PET-MAD-S 1.6 (machine-learned potential) run on Al4RuSc5 (space group P4/mmm) finished: unit cell volume = 186.1 Å³, number of atoms in the cell = 10, volume per atom = 18.61 Å³